crystal	space group	case	method	remark	result
Mg2TiTa2N6	C2/m	negative charge carriers (e⁻)	r2SCAN+SOC	The undoped crystal's own electrons and holes change the coefficient by 10 μV/K or more up to 10¹⁸ per cm³ at 900 K, and the second set's often at heavier doping and lower temperature too. Those values hang on the gap, and on giving electrons and holes the same relaxation time. r2SCAN usually makes a gap too narrow. HSE06 gives these bands a gap of 1.65 eV	Seebeck coefficient at 900 K (doping 1e+18 per cm³) -616 μV/K; Seebeck coefficient at 900 K (doping 1e+19 per cm³) -474 μV/K; Seebeck coefficient at 900 K (doping 1e+20 per cm³) -286 μV/K; Seebeck coefficient at 900 K (doping 1e+21 per cm³) -125 μV/K
ordered Ga0.5Al0.5F3	R-3	p-type conduction	HSE06+SOC	The holes are so heavy that they may hop rather than move in bands, which the calculation assumes	Seebeck coefficient at 900 K (doping 1e+18 per cm³) 927 μV/K; Seebeck coefficient at 900 K (doping 1e+19 per cm³) 728 μV/K; Seebeck coefficient at 900 K (doping 1e+20 per cm³) 530 μV/K; Seebeck coefficient at 900 K (doping 1e+21 per cm³) 331 μV/K
Mg3Ti2O7	Cmc21	negative charge carriers (e⁻)	HSE06+SOC	-	Seebeck coefficient at 900 K (doping 1e+18 per cm³) -830 μV/K; Seebeck coefficient at 900 K (doping 1e+19 per cm³) -632 μV/K; Seebeck coefficient at 900 K (doping 1e+20 per cm³) -434 μV/K; Seebeck coefficient at 900 K (doping 1e+21 per cm³) -241 μV/K
rhombohedral LaOF	-	p-type conduction	HSE06+SOC	-	Seebeck coefficient at 900 K (doping 1e+18 per cm³) 784 μV/K; Seebeck coefficient at 900 K (doping 1e+19 per cm³) 586 μV/K; Seebeck coefficient at 900 K (doping 1e+20 per cm³) 387 μV/K; Seebeck coefficient at 900 K (doping 1e+21 per cm³) 188 μV/K
K2S	Fm-3m	p-type conduction	HSE06+SOC	The holes are so heavy that they may hop rather than move in bands, which the calculation assumes	Seebeck coefficient at 900 K (doping 1e+18 per cm³) 960 μV/K; Seebeck coefficient at 900 K (doping 1e+19 per cm³) 762 μV/K; Seebeck coefficient at 900 K (doping 1e+20 per cm³) 564 μV/K; Seebeck coefficient at 900 K (doping 1e+21 per cm³) 364 μV/K
Sc2P3N7	P-421m	negative charge carriers (e⁻)	HSE06+SOC	-	Seebeck coefficient at 900 K (doping 1e+18 per cm³) -640 μV/K; Seebeck coefficient at 900 K (doping 1e+19 per cm³) -442 μV/K; Seebeck coefficient at 900 K (doping 1e+20 per cm³) -249 μV/K; Seebeck coefficient at 900 K (doping 1e+21 per cm³) -87 μV/K
In2S5	Cc	electrons	HSE06+SOC	-	Seebeck coefficient at 900 K (doping 1e+18 per cm³) -502 μV/K; Seebeck coefficient at 900 K (doping 1e+19 per cm³) -306 μV/K; Seebeck coefficient at 900 K (doping 1e+20 per cm³) -135 μV/K
Ag2SeF6	C2/m	holes	r2SCAN+SOC	-	Seebeck coefficient at 900 K (doping 1e+18 per cm³) 727 μV/K; Seebeck coefficient at 900 K (doping 1e+19 per cm³) 529 μV/K; Seebeck coefficient at 900 K (doping 1e+20 per cm³) 332 μV/K; Seebeck coefficient at 900 K (doping 1e+21 per cm³) 148 μV/K